Compound; Symmetry; System; Theory; Result
C₂₂H₁₈N₂O₂S₄; P2₁/c; at 2 GPa; r²SCAN+D3(BJ); theoretical Eg (direct) 1.443 eV
Y₂Cu₃Sn₆ intermetallic; I4mm; -; r²SCAN; "interband part of Im ε(ω) at a photon energy of 3 eV 15; interband part of Im ε(ω) at a photon energy of 5 eV 6.9"